Calculated properties

* calcium tantalum niobium nitride (Ca4TaNbN6) (C2, No. 5): mBEEF formation energy from the elements -1.28 eV atom⁻¹
* potassium plutonium fluoride (KPuF6) (P-31c, No. 163): r²SCAN Pu atomic magnetic moment μ(Pu) 2.65 μB
* calcium hafnium nitride (CaHf5N6) (C2/m, No. 12): r²SCAN volume per atom 11.9 Å³ per atom
* magnesium nickel bromide (Mg2NiBr6) (C2/m, No. 12): r2SCAN+U+rVV10 energy above hull (E_hull) 7 meV/atom, mass density 4.23 g/cc
* Sr2LaPd4Sn3 (P-4m2): r²SCAN mass density 7.31 g/cc
* melt-quenched amorphous 71.2Ta2O5–19.8TiO2–9Lu2O3 (mol%): r²SCAN (remark: a learned potential made the glass) static dielectric constant ε0 21.791
* ScPt6Zn5 intermetallic (Cmmm, No. 65): r²SCAN Re(ε) at 633 nm -0.03, imaginary part of the dielectric function at 633 nm 17
* CoNiCu (P4/nmm), (100) surface, 3.7 Å film: SCAN+rVV10 net magnetization 0.95 μB/atom
* gallium aluminum antimonide (Ga2AlSb3) (F222, No. 22): optB88-vdW theoretical VBM–CBM gap 0.00 eV
* Zr2Zn3Ga intermetallic (Pmm2, No. 25): SevenNet-0 (machine-learned potential) K0 106 GPa
* chlorine at an interfacial interstitial position in the PtSi(110)/Si0.5Ge0.5(111) contact, 1.25 × 10¹⁴ atoms per square centimeter: r²SCAN (remark: a lone dopant may differ; an idealized interface; this method failed its lab check) energy of an interstitial in Si0.5Ge0.5 away from the interface, relative to the main interface site 2.64 eV, energy difference, interfacial interstitial minus principal interface site 0.00 eV, energy of an interstitial in PtSi away from the interface, relative to the main interface site 4.86 eV
* Li2TeI6 (R-3, No. 148): HSE12s theoretical min. direct gap 2.662 eV, direction-averaged hole mass mh (harmonic mean) 1.472 m_e
* Ti4AgGaC2 (P63/mmc): r²SCAN electric field gradient (EFG) Vzz at carbon nuclei 0.22 ×10²¹ V/m², carbon electric field gradient (EFG) asymmetry parameter 0.00
* titanium tantalum nitride (Ti3TaN4) (Pm-3m, No. 221), (110)-oriented surface, terminated by half a plane of Ti2N2 over TiTaN2: r²SCAN specific surface energy 2.22 J/m^2
* Hf2ZrRh3 intermetallic (P-3m1, No. 164): r²SCAN electric field gradient (EFG) Vzz at hafnium nuclei 4.78 ×10²¹ V/m², hafnium electric field gradient (EFG) asymmetry parameter 0.00, magnitude of CQ(Hf) 389 MHz, max. NQR freq. (Hf) 83.4 MHz, electric field gradient (EFG) Vzz at zirconium nuclei -3.07 ×10²¹ V/m², zirconium electric field gradient (EFG) asymmetry parameter 0.00
* Cd2NH (R-3m, No. 166), at the lattice parameters of Ca2NH: HSE06 theoretical VBM–CBM gap 0.00 eV
* LiY(CN2)2 (Pbcn, No. 60), p-type carriers: r2SCAN+SOC max. power factor/τ (T = 300 K) 10 ×10¹⁰ W/(m K² s), max. power factor/τ (T = 900 K) 33 ×10¹⁰ W/(m K² s)
* hafnium vanadium boride (Hf2VB2) (P4/mbm, No. 127): r²SCAN G-modulus 147 GPa, modulus of elasticity 350 GPa, Poisson's ratio 0.19, mass density 10.8 g/cc, hydrostatic bulk modulus 186 GPa, universal elastic anisotropy (AU) 0.15
* rubidium tetraiodozincate (P2_1/m, No. 11): r2SCAN+rVV10 G-modulus 4.5 GPa, modulus of elasticity 12.0 GPa, Poisson's ratio 0.33, mass density 4.19 g/cc, hydrostatic bulk modulus 11.5 GPa, universal elastic anisotropy (AU) 4.7
* YAlB (Cmcm), on the lattice of YAlC: r²SCAN electronic DOS in a window of about ±0.2 eV centered on the Fermi energy 0.577 states/eV per atom, direction-averaged Drude plasma frequency 4.785 eV, ρ × λ (directional average) 11.70 10⁻¹⁶ Ω m²
* NiPd3Sn2 intermetallic (Ibam, No. 72): r²SCAN Re(ε) at 633 nm -6.6, imaginary part of the dielectric function at 633 nm 20
* Ho2SbO2 (I4/mmm, No. 139): r²SCAN single-crystal elastic constant C11 153 GPa, single-crystal elastic constant C12 82.6 GPa, single-crystal elastic constant C13 39.8 GPa, single-crystal elastic constant C33 134 GPa, single-crystal elastic constant C44 23.7 GPa, single-crystal elastic constant C66 65.8 GPa
* amorphous Ge25Ga13Se62: r2SCAN+rVV10 (remark: a learned potential made the glass) ρ 4.48 g/cc
* FeNi4Rh intermetallic (Amm2, No. 38): r²SCAN volume per atom 11.4 Å³ per atom